Calculated properties

At the DFT-PBE level, trigonal Si₂SbAs₃O₁₄ (space group #143) shows a cell volume (Z = 1) of 278.3 Å³.

According to DFT (r2SCAN), La(CN2)Cl (space group Pnma) has a unit cell volume of 321.4 Å³, a number of formula units Z of 4 and a volume per atom of 16.07 Å³.

According to r2SCAN+rVV10, monoclinic zinc molybdenum oxide (space group #15) has a unit-cell volume of 280.3 Å³, a number of formula units Z of 4 and a volume per atom of 11.68 Å³.

At the DFT (r2SCAN) level, HfPd4Al3 (space group R-3m) shows a unit cell volume (hexagonal axes) of 367.0 Å³ and a number of atoms in the cell of 24.